Simulation summary

Formula & Space group & Theory & Result \\
\hline
orthorhombic LaNi$_{2}$In & Pmma & DFT-r2SCAN & plasma energy ħω_p 3.6 eV; square root of the mean-square Fermi velocity 0.44 ×10⁶ m/s; N(E$_{F}$) for both spins 0.50 per eV per atom; electron-phonon coupling strength 0.39; electron–phonon transport coupling constant λ$_{tr}$ 0.37; phonon energy at which the cumulative transport electron-phonon coupling reaches half its total 11 meV \\
cubic Sr$_{2}$Ca$_{6}$Ir & Fm$\bar{3}$m & DFT-r2SCAN & plasma energy ħω_p 2.5 eV; square root of the mean-square Fermi velocity 0.34 ×10⁶ m/s; N(E$_{F}$) for both spins 0.86 per eV per atom; electron-phonon coupling strength 0.15; electron–phonon transport coupling constant λ$_{tr}$ 0.14; phonon energy at which the cumulative transport electron-phonon coupling reaches half its total 8.6 meV \\
NaCl-type GdTe & - & DFT-PBEsol & spin-resolved plasma frequency ω$_{p}$ (each spin) 2.2 eV; DOS at E$_{F}$ per spin channel 0.51 per eV per atom; λ$_{e}$-ph (spin-up and spin-down carriers, each) 0.22; λ$_{tr}$ (each spin) 0.26 \\
antiperovskite Sc$_{3}$SnC & - & DFT-r2SCAN & plasma energy ħω_p 3.0 eV; square root of the mean-square Fermi velocity 0.35 ×10⁶ m/s; N(E$_{F}$) for both spins 0.52 per eV per atom; electron-phonon coupling strength 0.19; electron–phonon transport coupling constant λ$_{tr}$ 0.22; phonon energy at which the cumulative transport electron-phonon coupling reaches half its total 27 meV \\
rhombohedral Y$_{3}$Ag$_{2}$Al$_{7}$ & R$\bar{3}$m & DFT-r2SCAN & Drude plasma frequency in the a direction 3.8 eV; ħω_p,c 3.4 eV \\
D019 Ti$_{3}$Al & - & DFT-r2SCAN & plasma energy ħω_p 2.2 eV; square root of the mean-square Fermi velocity 0.26 ×10⁶ m/s; Allen–Dynes logarithmically averaged phonon energy 23 meV; coupling-weighted RMS phonon energy 26 meV; λ⟨ω²⟩ 140 meV²; phonon energy at which the cumulative electron-phonon coupling λ(ω) reaches half its total 24 meV \\
hexagonal PrPdIn & P$\bar{6}$2m & DFT-r2SCAN & plasma energy ħω_p 3.5 eV; square root of the mean-square Fermi velocity 0.31 ×10⁶ m/s; Allen–Dynes logarithmically averaged phonon energy 9.8 meV; coupling-weighted RMS phonon energy 11 meV; λ⟨ω²⟩ 140 meV²; phonon energy at which the cumulative electron-phonon coupling λ(ω) reaches half its total 10 meV \\
DyAl2 & Fd-3m & DFT-r2SCAN & plasma energy ħω_p 3.7 eV; square root of the mean-square Fermi velocity 0.38 ×10⁶ m/s; Allen–Dynes logarithmically averaged phonon energy 19 meV; coupling-weighted RMS phonon energy 24 meV; λ⟨ω²⟩ 280 meV²; phonon energy at which the cumulative electron-phonon coupling λ(ω) reaches half its total 22 meV \\